First-principles data

Within HSEsol, rock-salt ScS (Fm-3m) ([110] axis strained uniaxially by +3.6%) (remark: without LO-TO splitting) is found to have a highest-frequency Γ mode without LO–TO splitting of 346 cm-1.
Within r²SCAN, YZr2B6 (yttrium zirconium boride) (P6/mmm) is found to have a ΔEf of -0.90 eV atom⁻¹.
LaGdCuTiO6 (Pc) was studied in r2SCAN+U, where its ΔEf equals -3.10 eV atom⁻¹.
Within PET-OMat-S (machine-learned potential), Ba2CuO3 (barium copper oxide) (Immm) ((001) in-plane biaxial strain of +1.2%) is found to have an E_strained − E_unstrained of 2.008 meV per atom and an average in-plane stress (tensile positive) of 1.480 GPa.
Within r2SCAN+DMFT at 600 K with a fixed double counting, TaCo6Zn intermetallic (Fm-3m) (double counting: fixed, bands: r2scan, kelvin: 600) is found to have a percentage of magnetic-ion-derived states at the poorer edge of the DMFT gap Eg, reported as 0 if Eg is zero or set by a wide band of 0.00 %.
Fr3Ce(PO4)2 (P-3m1) was studied in r2SCAN+U, where its ΔEf equals -2.81 eV atom⁻¹.
Within HSE, Li2SrIrF8 (P-1) is found to have a maximum absolute local magnetic moment on Ir (atomic-sphere integration) of 0.53 μ_B.
The (001) facet of Sm2OS2 (P21/c) (S-terminated, with S and O beneath, from the bulk band edges) was studied in HSE (remark: 4f levels left out), where its surface ionization potential equals 6.66 eV.
O(i)^0 in In5AlN5As (P1) (24 atoms per supercell, pure elements as reference) was studied in MACE-MPA-0 (machine-learned potential), where its E_form equals -0.49 eV.
SrNiPtGa2 intermetallic (P4/nmm) was studied in r²SCAN, where its L* equals 83, its redness (a*) equals 2, its CIELAB b* (+ yellow, − blue) equals 4 and its chroma (C*ab) equals 4.
Within r2SCAN+DMFT at 600 K with a fixed double counting, CaMn3Al9 intermetallic (C2/m) (double counting: fixed, kelvin: 600) is found to have a percentage of magnetic-ion-derived states at the poorer edge of the DMFT gap Eg, reported as 0 if Eg is zero or set by a wide band of 0.00 %.
Within r2SCAN+rVV10, a-Si0.71Al0.29O0.397N0.972 (remark: a learned potential made the glass) is found to have an average Born dynamical charge of aluminum of 2.81 e, an average Born dynamical charge of nitrogen of -2.35 e, an average Born dynamical charge of oxygen of -2.01 e and an average Born dynamical charge of silicon of 3.22 e.
BiGaSe2 (bismuth gallium selenide) (R-3m) was studied in r2SCAN+rVV10, where its volume per atom equals 25.4 A^3/atom.
Within r²SCAN, Sr2AgAl3 intermetallic (Cm) is found to have an elastic shear modulus of 26.6 GPa, a Young modulus of 66.9 GPa, a lateral contraction ratio ν of 0.26, a density of 3.99 g cm⁻³, a modulus of hydrostatic compression of 45.1 GPa and a universal anisotropy index A^U of 0.62.
TmAgSe2 (thulium silver selenide) (P-3m1) (carriers: holes) was studied in a thermal average over PBEsol's bands (fitted to HSE06's), where its conductivity effective mass of holes from the HSE06 band structure equals 0.437 m_0.
Within r²SCAN, RbHP2O6 (C2/c) is found to have a ⟨q_Bader⟩(Rb) of 0.92 e, a ⟨q_Bader⟩(H) of 0.68 e, a ⟨q_Bader⟩(P) of 3.86 e and a ⟨q_Bader⟩(O) of -1.55 e.
Within r²SCAN, YCuAl (Pnma) is found to have a ΔEf of -0.46 eV atom⁻¹.
C10H14N3O8P (P-1) was studied in r2SCAN+rVV10, where its valence-band hole effective mass at an angle of 4° to a equals 15 m_0.
Within RS-DDH, ordered Sc0.4In0.2Al0.4N (I4mm) is found to have a computed max. energy gap near EF of 1.605 eV and a computed electronic gap between occupied and empty levels of 1.605 eV.
Within r²SCAN, LiPdIrF6 (lithium palladium iridium fluoride) (P-31c) is found to have a ΔEf of -1.89 eV atom⁻¹.
UGeSe (I4/mmm) was studied in r²SCAN, where its ΔEf equals -1.07 eV atom⁻¹.
AgIn2Al intermetallic (R3m) was studied in r²SCAN, where its mean Bader atomic volume of silver equals 23.0 Å³, its mean Bader atomic volume of indium equals 23.9 Å³ and its mean Bader atomic volume of aluminum equals 14.3 Å³.
CuGaSi2O6 (C2/c) was studied in r²SCAN, where its incompressibility equals 32 GPa.
Within N12, ordered In0.8Ga0.2P0.4Sb0.6 (R3m) is found to have a minimum optical phonon frequency ω_min at the Γ point (imaginary modes negative) of 25.44 cm-1.